DFT results

formula, symmetry, system, functional, calculated bandgap energy [eV]
monoclinic Li4CoRuO6, #5, -, r2SCAN+U, 1.51
tetragonal YSc2GaN4, #139, "(100) biaxial strain, ε = -2%", DFT-LDA, 0.28